DFT (r2SCAN) run on K₃TmSb₂O₆ [P3̄m1, No. 164] finished: hole mass (in the ab plane) = 1.2 m_e, hole mass (along c) = 1.5 m_e
DFT (r2SCAN) run on calcium niobium nitride (Ca₅NbN₅) [Pbcm, No. 57] finished: hole mass (along c) = 2.6 m_e, hole mass (along b) = 6.4 m_e, hole mass (along a) = 13 m_e
r²SCAN+U run on cesium titanium vanadium fluoride (CsTiVF₆) [Imma, No. 74] finished: hole mass (along a) = 2.3 m_e, hole mass (along c) = 15 m_e, hole mass (along b) = 28 m_e
r²SCAN+rVV10 run on Pb₅SeS₄ [I4/mmm, No. 139] finished: hole mass (in the ab plane) = 0.15 m_e, hole mass (along c) = 0.23 m_e
r²SCAN+U+rVV10 run on Rb3Mn2Br7 [I4/mmm] finished: hole mass (in the ab plane) = 4.5 m_e, hole mass (along c) = 3.2 m_e
r²SCAN+rVV10 run on InS (indium(II) sulfide) [P6₃/mmc, No. 194] finished: hole mass (in the ab plane) = 2.0 m_e, hole mass (along c) = 0.16 m_e
DFT (r2SCAN) run on radium neptunium nitride (Ra₄NpN₅) [I4, No. 79] finished: hole mass (in the ab plane) = 0.84 m_e, hole mass (along c) = 2.0 m_e
DFT (r2SCAN) run on Bi₂CdO₂Se₂ [P4₂/nmc, No. 137] finished: hole mass (in the ab plane) = 0.53 m_e
r²SCAN+U+rVV10 run on rubidium bismuth nickel bromide (RbBiNiBr₆) [P312, No. 149] finished: hole mass (in the ab plane) = 7.5 m_e, hole mass (along c) = 21 m_e
DFT (r2SCAN) run on barium europium ruthenium oxide (Ba₂EuRuO₆) [C2/m, No. 12] finished: hole mass (normal to the bc plane) = 1.3 m_e, hole mass (along b) = 1.8 m_e, hole mass (along c) = 2.6 m_e
DFT (r2SCAN) run on K₂SeS₂O₆ [P2₁/c, No. 14] finished: hole mass (along b) = 4.2 m_e, hole mass (at 8° from a) = 49 m_e
r²SCAN+U run on NiSe2O5 [Pbcn] finished: hole mass (along c) = 0.63 m_e, hole mass (along b) = 2.2 m_e, hole mass (along a) = 3.0 m_e
DFT (r2SCAN) run on strontium lead oxide (Sr₂Pb₇O₁₆) [R3̄, No. 148] finished: hole mass (in the ab plane) = 2.5 m_e, hole mass (along c) = 2.9 m_e
DFT (r2SCAN) run on Am3CmZr4O14 [R-3m] finished: hole mass (in the ab plane) = 3.2 m_e
r²SCAN+rVV10 run on C₁₀H₁₈O₆ [P2₁/c, No. 14] finished: hole mass (at 7° from a) = 1.0 m_e, hole mass (along b) = 4.3 m_e, hole mass (at 7° from the normal to the ab plane) = 5.3 m_e
DFT (r2SCAN) run on sodium gold phosphide (Na₅AuP₂) [P6₃/mmc, No. 194] finished: hole mass (in the ab plane) = 1.9 m_e, hole mass (along c) = 1.6 m_e